Ba8Ni3Pt [No. 166] by DFT-r2SCAN => unit-cell volume (hexagonal axes, 36 atoms) 1583 Å³
Zn7Be7Se10S4 [P3] by DFT-r2SCAN => unit-cell volume 529.2 Å³, number of atoms in the cell 28
AgAl(CO3)(OH)2 [No. 74] by DFT-r2SCAN => unit cell volume 402.8 Å³, number of atoms in the cell 40, volume per atom 10.07 Å³
ordered Sn0.5Ge0.5O2 [No. 119] by rigid-ion Morse (force field) => unit cell volume (12 atoms) 140.3 Å³